First-principles data

Calculations on Y2Fe2Ir3B4 in Fmmm with DFT (r2SCAN) yield a mean Bader charge (Y) of 1.76 e, a mean Bader charge (Fe) of 0.27 e, a mean Bader charge (Ir) of -1.10 e and a mean Bader charge (B) of -0.19 e.

Calculations on Ga$_2$NiSr$_2$Zn in Ibam, #72 with DFT (r2SCAN) yield a mean Bader charge (Sr) of 1.26 e, a mean Bader charge (Ni) of -0.53 e, a mean Bader charge (Zn) of -0.31 e and a mean Bader charge (Ga) of -0.84 e.

Calculations on Ac$_2$BaO$_5$Zn in I4/mcm, #140 with DFT (r2SCAN) yield a mean Bader charge (Ba) of 1.57 e, a mean Bader charge (Zn) of 1.19 e, a mean Bader charge (Ac) of 2.20 e and a mean Bader charge (O) of -1.43 e.

Calculations on ordered Hg$_{0.5}$Cd$_{0.5}$Te in I$\bar{4}$2d, #122 with r2SCAN+rVV10 yield a mean Bader charge (Hg) of 0.18 e, a mean Bader charge (Cd) of 0.59 e and a mean Bader charge (Te) of -0.39 e.

With DFT (r2SCAN), we obtain for Al$_2$Pd$_8$Sb in Imm2, #44 a mean Bader charge (Pd) of -0.55 e, a mean Bader charge (Al) of 1.87 e and a mean Bader charge (Sb) of 0.66 e.

Calculations on Ba$_3$Ca$_2$Sr in P4/mmm, #123 with DFT (r2SCAN) yield a mean Bader charge (Ba) of 0.59 e, a mean Bader charge (Sr) of -0.23 e and a mean Bader charge (Ca) of -0.77 e.

Calculations on Al$_3$SbTi$_{12}$ in Pmmm, #47 with DFT (r2SCAN) yield a mean Bader charge (Ti) of 0.51 e, a mean Bader charge (Al) of -1.44 e and a mean Bader charge (Sb) of -1.84 e.

With DFT (r2SCAN), we obtain for Zr2Co3 in Cmce a mean Bader charge (Zr) of 1.42 e and a mean Bader charge (Co) of -0.95 e.